Calculated properties

r2SCAN run on Ti2Ge3 in Cmce finished: unscreened free-carrier plasma energy ħω_p = 2.47 eV, smallest eigenvalue of the unscreened plasma frequency tensor = 1.63 eV, energy of the lowest plasmon mode = 18.08 eV, solar absorptance at zero transmittance = 42 %, luminous transmittance of a 10 nm thick film = 20 %, hyperbolic spectral bandwidth Δ(ħω) = 0.00 eV
r²SCAN+rVV10 run on zinc-blende CdTe in F-43m finished: magnetic moment = 0.00 μ_B/atom
r2SCAN run on Y3Sc in Imm2 finished: formation energy from the elements = 0.04 eV/atom
r2SCAN run on W2TaMo3 in P4mm, on the lattice of Ti2TaMo3 finished: c-axis resistivity–mean free path product = 9.247 10⁻¹⁶ Ω m²
r²SCAN with HSE06 band edges run on Ag2BeSiSe4 in I-4, antisite Si on the Be sublattice (SiBe) finished: transition level (+2/0) above E_v = 1.23 eV, transition level (+2/0) below E_c = 1.21 eV
r²SCAN+U run on trirutile Cr2TeO6 finished: density = 5.79 g/cm^3, E_compound − E_competing phases = -124 meV/atom
r2SCAN run on ScZrPd14 in P4/mmm finished: Sc 3d projected DOS at the Fermi level (states/eV per Sc atom) = 0.27, Zr 4d projected DOS at the Fermi level (states/eV per Zr atom) = 0.35, Pd 4d projected DOS at the Fermi level (states/eV per Pd atom) = 0.80
r2SCAN run on (10-10) LaPdIn surface in P-62m, terminated by La over Pd finished: surface energy σ = 1.13 J m⁻²
r²SCAN+rVV10 with HSE06 band edges run on SrLaAgSe2S in Cmcm, La vacancy, in the growth that favours it most (remark: further charges may be stable) finished: formation energy E_f of the defect with charge -3 for a Fermi level at the top of the valence band = 5.38 eV
PET-OMAD-S (machine-learned potential) run on Mg5In6Al in Immm finished: Hill shear modulus = 12.37 GPa, Young's modulus (Voigt–Reuss–Hill average) = 33.88 GPa, ν_H = 0.369, aggregate compressional wave velocity V_P = 3.382 km s⁻¹, speed of sound (shear waves, polycrystal) = 1.539 km s⁻¹, Debye temperature from elastic constants = 183.8 K
HSE06 run on zincblende gallium arsenide, Mg–Cu complex (MgGa–CuGa) finished: complex binding energy (E_F at the VBM, positive if bound) = 0.02 eV, complex binding energy (E_F at midgap, positive if bound) = -0.32 eV, complex binding energy (E_F at the CBM, positive if bound) = -0.59 eV, complex binding energy (neutral defects, positive if bound) = 0.02 eV
r2SCAN run on Ag5Rh2F12 in C2/m finished: bulk modulus K = 59 GPa
r2SCAN run on Sm3Cu4Ge4 in Immm finished: optical absorption per unit volume of a small spherical particle in water between 400 and 700 nm = 12 μm²/μm³, optical absorption per unit volume of a small spherical particle in water between 700 and 1350 nm = 4.9 μm²/μm³
r2SCAN run on BaPt3Si in P4mm finished: elastic tensor component C11 = 176 GPa, elastic tensor component C12 = 89.4 GPa, elastic tensor component C13 = 104 GPa, elastic tensor component C33 = 196 GPa, elastic tensor component C44 = 59.3 GPa, elastic tensor component C66 = 42.2 GPa
r2SCAN run on La6In2Ge in P-62m finished: electronic density of states at the Fermi level N(E_F) = 0.73 per eV per atom
r²SCAN+U run on Na3Ni2FeO6 in C2/m finished: minimum Ni–O interatomic distance = 1.91 Å, minimum Fe–O interatomic distance = 2.00 Å, minimum Na–O interatomic distance = 2.28 Å
r2SCAN run on Y6Ag5Al in Cmmm finished: interband imaginary permittivity ε″ at 3 eV = 7.3, interband imaginary permittivity ε″ at 5 eV = 4.8
DD-r²SCANH run on Li2TlAsI6 in R-3, +1% uniaxial strain along [0001] finished: calculated energy gap = 3.03 eV
r²SCAN+rVV10 with HSE06 band edges run on CdGeAs2(100)/Sr3As4(110) interface finished: E_v(CdGeAs2) - E_v(Sr3As4) = 0.227 eV, E_c(CdGeAs2) - E_c(Sr3As4) = -0.450 eV
r2SCAN run on Cu2SiS3 in Imm2 finished: elastic tensor component C11 = 138 GPa, elastic tensor component C12 = 45.1 GPa, elastic tensor component C13 = 76.3 GPa, elastic tensor component C22 = 157 GPa, elastic tensor component C23 = 70.0 GPa, elastic tensor component C33 = 122 GPa
r2SCAN run on La4PdIn in F-43m finished: bulk modulus K = 46 GPa
r2SCAN run on Sr2Au5Ga2 in P4/mmm finished: Fermi-level DOS including spin-orbit effects = 0.33 per eV per atom
r²SCAN with HSE06 band edges run on yavapaiite-type BaGe(PO4)2 in C2/m, Al atom occupying a Ge lattice site (AlGe) (remark: further charges may be stable) finished: 0–0 transition energy for electron capture starting from charge state 0 = 4.90 eV, Franck–Condon shift for electron capture at charge 0 = 1.64 eV, mean phonon energy E_ph for capture of an electron by the 0 charge state = 90 meV, S (Huang–Rhys, lower bound) for e⁻ capture at q = 0 = 18.1, classical electron capture barrier for charge state 0 = 1.62 eV, peak emission energy E_em for electron capture at charge 0 (if radiative) = 3.26 eV
r2SCAN run on NbAs2 (niobium diarsenide) in C2/m, Cr atom occupying a Nb lattice site (CrNb), 16.7% Cr finished: lattice parameter a = 9.328 Å, b lattice parameter = 3.400 Å, c = 7.798 Å, mean dopant–neighbour distance over the 11 closest atoms = 2.829 Å, ΔV/V (per-atom volumes) = -1.609 %